compound & symmetry & system & functional & result \\
\hline
orthorhombic lanthanum gallate & Pnma, #62 & wavelength: 193, thickness: 2000, diameter: 50, bias: 3, gap: HSE06, bands: semilocal & a photodiode's simulation (drift-diffusion, with HSE06's gap and AMSET on r²SCAN's bands) & photodiode bandwidth 4.82 GHz; quantum efficiency at 193 nm 100 %; bandwidth-efficiency product 4.82 GHz; saturation current density 893.9 A/cm² \\
Pb$_{2}$Y$_{2}$O$_{7}$ & Fd$\bar{3}$m, #227 & - & a photodiode's simulation (drift-diffusion, with HSE06's gap and AMSET on r²SCAN's bands) & photodiode bandwidth 4.79 GHz; bandwidth-efficiency product 4.79 GHz; saturation current density 393.5 A/cm²; quantum efficiency at 193 nm 100 % \\
Sr$_{2}$Ga$_{2}$S$_{5}$ & Pbca, #61 & wavelength: 213, thickness: 2000, diameter: 80, bias: 5, gap: HSE06, bands: semilocal & a photodiode's simulation (drift-diffusion, with HSE06's gap and AMSET on r²SCAN's bands) & photodiode bandwidth 0.67 GHz; quantum efficiency at 213 nm 100 %; bandwidth-efficiency product 0.67 GHz; saturation current density 54.4 A/cm² \\